CsBaIrH6 (F-43m), (1 1 0) surface plane, 5.8 Å thick layer by r2SCAN meta-GGA → surface energy 0.20 J/m²